Q: What does r2SCAN give for tetragonal Ta₅SnB₂ in #140?
A: The absorption of a small sphere in water (400 to 700 nm) is 14 μm²/μm³ and the absorption of a small sphere in water (700 to 1350 nm) is 4.3 μm²/μm³.

Task: estimate the r2SCAN result for Ba2InReO6 in Fm-3m.
Answer: absorption of a small sphere in water (400 to 700 nm) 0.35 μm²/μm³ and absorption of a small sphere in water (700 to 1350 nm) 0.56 μm²/μm³